Simulation summary

Lu$_2$MgB$_6$ (P6/mmm, hexagonal); PET-MAD-S 1.6 (machine-learned potential); isotropic shear modulus μ (Hill approximation): 133.2 GPa; Young's modulus E in the Hill approximation: 303.5 GPa; C11: 342.4 GPa; C12: 51.59 GPa; C13: 53.24 GPa; C33: 270.0 GPa
Al$_4$Au$_2$Ba$_3$ (C2/m, monoclinic); r2SCAN meta-GGA; reflectance at 450 nm: 43 %; reflectance at 550 nm: 50 %; reflectance at 633 nm: 52 %; reflectance at 650 nm: 52 %
BaTe (P63/mmc); r2SCAN+rVV10; first-neighbor distance r(Ba–Te): 3.51 Å
AgY$_3$C (Pm$\bar{3}$m, cubic); r2SCAN meta-GGA; first-neighbor distance r(Y–C): 2.45 Å; first-neighbor distance r(Y–Ag): 3.46 Å
Ti$_2$BC (Amm2, orthorhombic); PET-MAD-S 1.6 (machine-learned potential); lowest Γ-point phonon frequency excluding acoustic modes (imaginary reported as negative): 307.4 cm⁻¹
Hf$_2$Ba$_3$Se$_7$ (I4/mmm, tetragonal), holes in the valence band; r2SCAN+SOC (remark: The undoped crystal's own electrons and holes change the coefficient by 10 μV/K or more up to 10¹⁸ per cm³ at 600 K and up to 10¹⁹ at 900 K, and the second set's often at heavier doping and lower temperature too. Those values, of which some even have their sign reversed, hang on the gap, and on giving electrons and holes the same relaxation time. r2SCAN usually makes a gap too narrow. HSE06 gives these bands a gap of 0.94 eV); maximum power factor per unit relaxation time (PF/τ) at 300 K: 9.3 ×10¹⁰ W/(m K² s); maximum power factor per unit relaxation time (PF/τ) at 600 K: 25 ×10¹⁰ W/(m K² s); maximum power factor per unit relaxation time (PF/τ) at 900 K: 39 ×10¹⁰ W/(m K² s)
Al$_2$InSb$_3$ (Cc, monoclinic), Al 2p3/2 core level; HSE06 hybrid DFT; binding energy below the valence band edge: 73.00 eV
LiBiSnTe3 (P3m1); r2SCAN+rVV10; average volume per atom: 30.3 Å3/atom
NiAg$_2$SrF$_6$ (P2$_1$/c, monoclinic); r2SCAN+U shifted to the HSE06 gap; long-wavelength refractive index: 1.60; high-frequency dielectric constant: 2.57; RI at 589 nm: 1.62; long-wavelength refractive-index anisotropy: 0.007; Δn(589 nm): 0.008; Abbe number V$_d$: 56
PuRb$_4$O$_5$ (I4, tetragonal); r2SCAN meta-GGA; distance to the convex hull: 20 meV/atom; cohesive energy per atom: 4.16 eV atom⁻¹; ρ: 5.29 g/cc; formation energy E$_f$ calculated with spin–orbit coupling (SOC): -2.167 eV atom⁻¹
ZrHfMg (P2$_1$/m, monoclinic), 2 + 2 superlattice; DFT (PBEsol); heat of formation: 0.04 eV atom⁻¹
Zr$_2$ScY (Amm2, orthorhombic); r2SCAN meta-GGA; main component V$_{zz}$ of the EFG tensor at Y: 1.27 ×10²¹ V/m²; quadrupole asymmetry parameter for yttrium: 0.79; main component V$_{zz}$ of the EFG tensor at Sc: 1.08 ×10²¹ V/m²; quadrupole asymmetry parameter for scandium: 0.70; Sc quadrupolar coupling constant C$_Q$ (absolute value): 5.76 MHz; highest zero-field quadrupole resonance frequency of the Sc nuclei: 1.17 MHz
IrRhRbSb$_2$ (I$\bar{4}$m2, tetragonal); r2SCAN+rVV10; Bader volume averaged over Rb sites: 26.9 Å3; Bader volume averaged over Rh sites: 19.8 Å3; Bader volume averaged over Ir sites: 23.4 Å3; Bader volume averaged over Sb sites: 29.5 Å3
ScAl3C3 (P63/mmc); r2SCAN+SOC (remark: The undoped crystal's own electrons and holes change the coefficient by 10 μV/K or more up to 10¹⁹ per cm³ at 600 K and up to 10²⁰ at 900 K, and the second set's often at heavier doping and lower temperature too. Those values, of which some even have their sign reversed, hang on the gap, and on giving electrons and holes the same relaxation time. r2SCAN usually makes a gap too narrow. HSE06 gives these bands a gap of 0.74 eV); conductivity-to-relaxation-time ratio (undoped, a direction, 300 K): 0.0074 ×10¹⁸ per Ω m s; conductivity-to-relaxation-time ratio (undoped, a direction, 600 K): 0.34 ×10¹⁸ per Ω m s; conductivity-to-relaxation-time ratio (undoped, a direction, 900 K): 1.6 ×10¹⁸ per Ω m s; σ$_c$/τ (undoped, 300 K): 0.014 ×10¹⁸ per Ω m s; σ$_c$/τ (undoped, 600 K): 0.60 ×10¹⁸ per Ω m s; σ$_c$/τ (undoped, 900 K): 2.4 ×10¹⁸ per Ω m s
Al$_2$Cs$_2$Si$_3$O$_{10}$ (Fdd2, orthorhombic), electrons as charge carriers; HSE06+SOC; maximum power factor per unit relaxation time (PF/τ) at 300 K: 2.8 ×10¹⁰ W/(m K² s); maximum power factor per unit relaxation time (PF/τ) at 600 K: 7.7 ×10¹⁰ W/(m K² s); maximum power factor per unit relaxation time (PF/τ) at 900 K: 14 ×10¹⁰ W/(m K² s)
ZnTl$_3$Li$_3$Br$_8$ (R$\bar{3}$m, rhombohedral); r2SCAN+rVV10; heat of formation: -1.23 eV atom⁻¹